First-principles data

Task: estimate the r²SCAN with spin–orbit coupling result for BiHg4S2Cl5 (P2_1).
Answer: magnitude of the valence-band spin splitting 2 meV, spin splitting of the conduction band 34 meV and spin-splitting strength α in the conduction band 0.18 eV Å

Q: What does r²SCAN with spin–orbit coupling give for RbUO3Cl (P2_1/m)?
A: The magnitude of the valence-band spin splitting is 0.00 meV, the spin-splitting parameter α of the valence band is 0.00 eV Å, the spin splitting of the conduction band is 0.00 meV and the spin-splitting strength α in the conduction band is 0.00 eV Å.

Q: What does r²SCAN with spin–orbit coupling give for Ba6Mg7H26 (Immm)?
A: The magnitude of the valence-band spin splitting is 0.00 meV, the spin-splitting parameter α of the valence band is 0.00 eV Å, the spin splitting of the conduction band is 0.00 meV and the spin-splitting strength α in the conduction band is 0.00 eV Å.

Task: estimate the r²SCAN with spin–orbit coupling result for Sr6Y2Al4O15 (C2).
Answer: magnitude of the valence-band spin splitting 0.00 meV and spin splitting of the conduction band 0.00 meV

Task: estimate the r²SCAN with spin–orbit coupling result for AgSeCl5 (C2/c).
Answer: magnitude of the valence-band spin splitting 0.00 meV, spin-splitting parameter α of the valence band 0.00 eV Å, spin splitting of the conduction band 0.00 meV and spin-splitting strength α in the conduction band 0.00 eV Å

Q: What does r²SCAN with spin–orbit coupling give for C4H12N2O6V2 (P2_1/c)?
A: The magnitude of the valence-band spin splitting is 0.00 meV, the spin-splitting parameter α of the valence band is 0.00 eV Å, the spin splitting of the conduction band is 0.00 meV and the spin-splitting strength α in the conduction band is 0.00 eV Å.

Q: What does r²SCAN with spin–orbit coupling give for Ca2Ti3O8 (P6_3mc)?
A: The magnitude of the valence-band spin splitting is 0.00 meV and the spin splitting of the conduction band is 0.00 meV.

Q: What does r²SCAN with spin–orbit coupling give for Li4BeN2 (R-3m)?
A: The magnitude of the valence-band spin splitting is 0.00 meV, the spin-splitting parameter α of the valence band is 0.00 eV Å, the spin splitting of the conduction band is 0.00 meV and the spin-splitting strength α in the conduction band is 0.00 eV Å.

Q: What does r²SCAN with spin–orbit coupling give for BaAsF5 (P-1)?
A: The magnitude of the valence-band spin splitting is 0.00 meV, the spin-splitting parameter α of the valence band is 0.00 eV Å, the spin splitting of the conduction band is 0.00 meV and the spin-splitting strength α in the conduction band is 0.00 eV Å.

Task: estimate the r²SCAN with spin–orbit coupling result for KMg3AlSi3O10(OH)2 (P1).
Answer: magnitude of the valence-band spin splitting 0.00 meV and spin splitting of the conduction band 0.00 meV

Q: What does r²SCAN with spin–orbit coupling give for Hg3SnTe2F6 (P-3m1)?
A: The magnitude of the valence-band spin splitting is 0.00 meV, the spin-splitting parameter α of the valence band is 0.00 eV Å, the spin splitting of the conduction band is 0.00 meV and the spin-splitting strength α in the conduction band is 0.00 eV Å.

Q: What does r²SCAN with spin–orbit coupling give for CaAu2GeSe4 (I222)?
A: The magnitude of the valence-band spin splitting is 28 meV, the spin-splitting parameter α of the valence band is 0.19 eV Å, the spin splitting of the conduction band is 2 meV and the spin-splitting strength α in the conduction band is 0.12 eV Å.

Q: What does r²SCAN with spin–orbit coupling give for NaLiPdO2 (Imm2)?
A: The magnitude of the valence-band spin splitting is 0.00 meV and the spin splitting of the conduction band is 28 meV.

Q: What does r²SCAN with spin–orbit coupling give for pyrochlore Lu2Ge2O7 (Fd-3m)?
A: The magnitude of the valence-band spin splitting is 0.00 meV, the spin-splitting parameter α of the valence band is 0.00 eV Å, the spin splitting of the conduction band is 0.00 meV and the spin-splitting strength α in the conduction band is 0.00 eV Å.

Task: estimate the r²SCAN with spin–orbit coupling result for Ba4PdTi2O10 (Cmce).
Answer: magnitude of the valence-band spin splitting 0.00 meV, spin-splitting parameter α of the valence band 0.00 eV Å, spin splitting of the conduction band 0.00 meV and spin-splitting strength α in the conduction band 0.00 eV Å

Q: What does r²SCAN with spin–orbit coupling give for AgSbO3 (C2/m)?
A: The magnitude of the valence-band spin splitting is 0.00 meV, the spin-splitting parameter α of the valence band is 0.00 eV Å, the spin splitting of the conduction band is 0.00 meV and the spin-splitting strength α in the conduction band is 0.00 eV Å.

Q: What does r²SCAN with spin–orbit coupling give for SrSAt (C2/m)?
A: The magnitude of the valence-band spin splitting is 0.00 meV, the spin-splitting parameter α of the valence band is 0.00 eV Å, the spin splitting of the conduction band is 0.00 meV and the spin-splitting strength α in the conduction band is 0.00 eV Å.

Q: What does r²SCAN with spin–orbit coupling give for BaPb2F6 (C2/m)?
A: The magnitude of the valence-band spin splitting is 0.00 meV, the spin-splitting parameter α of the valence band is 0.00 eV Å, the spin splitting of the conduction band is 0.00 meV and the spin-splitting strength α in the conduction band is 0.00 eV Å.

Q: What does r²SCAN with spin–orbit coupling give for TiO2 (I4/mmm)?
A: The magnitude of the valence-band spin splitting is 0.00 meV, the spin-splitting parameter α of the valence band is 0.00 eV Å, the spin splitting of the conduction band is 0.00 meV and the spin-splitting strength α in the conduction band is 0.00 eV Å.

Q: What does r²SCAN with spin–orbit coupling give for Ca8P5Cl (I-4)?
A: The magnitude of the valence-band spin splitting is 0.00 meV and the spin splitting of the conduction band is 0.00 meV.

Q: What does r²SCAN with spin–orbit coupling give for CaAlAtO6 (P-31c)?
A: The magnitude of the valence-band spin splitting is 0.00 meV, the spin-splitting parameter α of the valence band is 0.00 eV Å, the spin splitting of the conduction band is 0.00 meV and the spin-splitting strength α in the conduction band is 0.00 eV Å.

Task: estimate the r²SCAN with spin–orbit coupling result for Cd2Nb2O7 (Fd-3m).
Answer: magnitude of the valence-band spin splitting 0.00 meV, spin-splitting parameter α of the valence band 0.00 eV Å, spin splitting of the conduction band 0.00 meV and spin-splitting strength α in the conduction band 0.00 eV Å

Task: estimate the r²SCAN with spin–orbit coupling result for CsSrRhF6 (Imma).
Answer: magnitude of the valence-band spin splitting 0.00 meV, spin-splitting parameter α of the valence band 0.00 eV Å, spin splitting of the conduction band 0.00 meV and spin-splitting strength α in the conduction band 0.00 eV Å

Task: estimate the r²SCAN with spin–orbit coupling result for Ba2Ti6O11N2 (C2/m).
Answer: magnitude of the valence-band spin splitting 0.00 meV, spin-splitting parameter α of the valence band 0.00 eV Å, spin splitting of the conduction band 0.00 meV and spin-splitting strength α in the conduction band 0.00 eV Å

Task: estimate the r²SCAN with spin–orbit coupling result for RbScTe2 (P63/mmc).
Answer: magnitude of the valence-band spin splitting 0.00 meV, spin-splitting parameter α of the valence band 0.00 eV Å, spin splitting of the conduction band 0.00 meV and spin-splitting strength α in the conduction band 0.00 eV Å

Q: What does r²SCAN with spin–orbit coupling give for C9H6N2OS2 (P-1)?
A: The magnitude of the valence-band spin splitting is 0.00 meV, the spin-splitting parameter α of the valence band is 0.00 eV Å, the spin splitting of the conduction band is 0.00 meV and the spin-splitting strength α in the conduction band is 0.00 eV Å.

Q: What does r²SCAN with spin–orbit coupling give for Na2MgScF7 (Imma)?
A: The magnitude of the valence-band spin splitting is 0.00 meV, the spin-splitting parameter α of the valence band is 0.00 eV Å, the spin splitting of the conduction band is 0.00 meV and the spin-splitting strength α in the conduction band is 0.00 eV Å.

Task: estimate the r²SCAN with spin–orbit coupling result for K2SiO3 (Cmce).
Answer: magnitude of the valence-band spin splitting 0.00 meV, spin-splitting parameter α of the valence band 0.00 eV Å, spin splitting of the conduction band 0.00 meV and spin-splitting strength α in the conduction band 0.00 eV Å

Task: estimate the r²SCAN with spin–orbit coupling result for SrSbO3 (P21/c).
Answer: magnitude of the valence-band spin splitting 0.00 meV, spin-splitting parameter α of the valence band 0.00 eV Å, spin splitting of the conduction band 0.00 meV and spin-splitting strength α in the conduction band 0.00 eV Å

Q: What does r²SCAN with spin–orbit coupling give for LaTe2 (Immm)?
A: The magnitude of the valence-band spin splitting is 0.00 meV, the spin-splitting parameter α of the valence band is 0.00 eV Å, the spin splitting of the conduction band is 0.00 meV and the spin-splitting strength α in the conduction band is 0.00 eV Å.

Q: What does r²SCAN with spin–orbit coupling give for K2OsO2(OH)4 (I4/mmm)?
A: The magnitude of the valence-band spin splitting is 0.00 meV, the spin-splitting parameter α of the valence band is 0.00 eV Å, the spin splitting of the conduction band is 0.00 meV and the spin-splitting strength α in the conduction band is 0.00 eV Å.

Q: What does r²SCAN with spin–orbit coupling give for Rb3VO3S (R3c)?
A: The magnitude of the valence-band spin splitting is 0.00 meV and the spin splitting of the conduction band is 0.00 meV.